| compound | symmetry | case | theory | remark | result |
|---|---|---|---|---|---|
| C12H13N5O2S | P-1 | - | r²SCAN+rVV10 shifted to the HSE06 gap | - | refractive index at 589 nm (at 52° from b) 1.53; refractive index at 589 nm (at 38° from c) 1.94; refractive index at 589 nm (at 41° from a) 2.06 |
| ZrTi2W | P4/mmm | - | r2SCAN | - | states at the Fermi level per eV per atom of its element (Zr 4d) 1.79; states at the Fermi level per eV per atom of its element (Ti 3d) 1.32; states at the Fermi level per eV per atom of its element (W 5d) 1.05 |
| tetragonal Ag2GaBSe4 | No. 82 | gallium-site vacancy (V_Ga) | r²SCAN with HSE06 band edges | - | unpaired electrons (charge +2) 1; unpaired electrons (charge +1) 0.00; unpaired electrons (charge 0) 1; unpaired electrons (charge -1) 0.00; unpaired electrons (charge -3) 0.00 |
| rhombohedral SrPtZn2 | No. 160 | - | r2SCAN | - | nearest neighbours (Pt–Zn) 2.54 Å; nearest neighbours (Zn–Zn) 2.63 Å; nearest neighbours (Sr–Zn) 3.05 Å |
| MgTa0.714Bi1.286O6 | P42/mnm | random alloy | r2SCAN | - | energy of formation -2.00 eV/atom |
| trigonal AgNiInF6 | No. 163 | - | r²SCAN+U | - | mean spins with what they induce (Ni) 2 μB |
| monoclinic Zn2BPN4 | No. 7 | hafnium-for-boron substitution (Hf_B) | the study of a defect (r²SCAN, against HSE06's band edges) | - | defect's formation energy in mid-gap, under the growth that favours it 2.73 eV |
| monoclinic aluminum tantalate (AlTaO4) | No. 12 | lattice parameters set to GaTaO4 values | PBEsol | - | lowest optical phonon at the zone centre (negative if imaginary) 94.44 cm⁻¹; mean electronic relative permittivity 3.916; long-wavelength refractive index (mean over directions) 1.979 |
| tetragonal Dy5Ga3 | No. 140 | - | r2SCAN | - | electrons per atom (filled shells, Dy 5d) 2.0; band centre from the Fermi level (filled shells, Dy 5d) -1.61 eV; electrons per atom (filled shells, Ga 4s) 1.1; band centre from the Fermi level (filled shells, Ga 4s) -6.28 eV; electrons per atom (filled shells, Ga 4p) 2.5; band centre from the Fermi level (filled shells, Ga 4p) -1.69 eV |
| AgPbBr3 | Pm | - | PBEsol | - | mean electronic relative permittivity 4.679; long-wavelength refractive index (mean over directions) 2.163 |
| monoclinic Ag2ZnSnO4 | No. 7 | - | HSE06 | - | energy of formation -0.95 eV/atom |
| tetragonal TiSnAs | No. 129 | - | r2SCAN | - | field gradient Vzz (Ti) -0.84 ×10²¹ V/m²; field gradient's asymmetry (Ti) 0.00; quadrupole coupling size (Ti) 5.01 MHz; highest NQR line (Ti) 1.07 MHz; field gradient Vzz (Sn) -20.7 ×10²¹ V/m²; field gradient's asymmetry (Sn) 0.00 |
| orthorhombic Cu2NpIrO8 | No. 65 | 237Np Mössbauer spectroscopy | r2SCAN | - | isomer shift against NpAl2 (Np) -59 mm/s |
| hexagonal TaB2(10-11) on a monoclinic TiS3(001) substrate | - | - | r²SCAN+rVV10 with HSE06 band edges | this method failed a lab check: a barrier's change between two metals on one substrate | electron barrier 0.07 eV; hole barrier 1.02 eV |
| Rb2TlFeO4 | I-4 | - | r²SCAN+U shifted to the HSE06 gap | - | theoretical onset above band gap 0.09 eV; onset of direct absorption at 10 per μm 3.12 eV; direct absorption at 589 nm 0.00 per μm; efficiency of an ideal solar cell 0.5 μm thick by direct absorption 7.9 % |
| spinel GeCu2O4 | No. 141 | cobalt-for-copper substitution (Co_Cu), substitution level 1/8 | TPSSh | not the ground state | net spin moment of the cell 10 μB; largest spin moment on one atom 2.654 μB |
| tetragonal Ba2BiSb2 | No. 127 | - | r²SCAN+rVV10 | - | states at the Fermi level per eV per atom of its element (Ba 5d) 0.37; states at the Fermi level per eV per atom of its element (Bi 6s) 0.038; states at the Fermi level per eV per atom of its element (Bi 6p) 0.89; states at the Fermi level per eV per atom of its element (Sb 5s) 0.072; states at the Fermi level per eV per atom of its element (Sb 5p) 0.50 |
| scheelite-type zirconium silicate | - | silicon-site vacancy (V_Si) | HSE06 | further charges may be stable | transition level below conduction band (+3/+2) 5.58 eV |
| Li(110) bonded to ZrSiO4(100) | - | - | r²SCAN+rVV10 | this method failed its lab check | work of separation 1.09 J/m²; work of adhesion (at most twice the metal's surface energy) 1.09 J/m²; contact angle 7 degrees |
| RbYTe2 | P63/mmc | - | r²SCAN+rVV10 | - | bulk over shear modulus 1.67; longitudinal sound speed 3.42 km/s; transverse sound speed 1.97 km/s; mean sound speed 2.19 km/s; Debye temperature 196 K; minimum lattice thermal conductivity 0.37 W/(m K) |
| TiCoGe | P-62m | - | r2SCAN | - | electrons per atom (filled shells, Ti 3d) 3.0; band centre from the Fermi level (filled shells, Ti 3d) -2.49 eV; electrons per atom (filled shells, Co 3d) 7.9; band centre from the Fermi level (filled shells, Co 3d) -2.46 eV; electrons per atom (filled shells, Ge 4s) 1.4; band centre from the Fermi level (filled shells, Ge 4s) -9.84 eV |
| tetragonal ordered Sc3In0.75Al0.25 | No. 123 | - | r2SCAN | - | states at the Fermi level per eV per atom of its element (Sc 3d) 0.70; states at the Fermi level per eV per atom of its element (In 5s) 0.003; states at the Fermi level per eV per atom of its element (In 5p) 0.16; states at the Fermi level per eV per atom of its element (Al 3p) 0.17 |
| orthorhombic GeV3C3Sn | No. 38 | - | r2SCAN | - | lowest optical phonon at the zone centre (negative if imaginary) 77.33 cm⁻¹ |
| hexagonal V3AsTe3 | No. 176 | at a temperature of 300 K | r2SCAN | - | frequency below which heat is carried in 100 nm grains (50%) 53 cm-1; frequency below which heat is carried in 100 nm grains (90%) 119 cm-1 |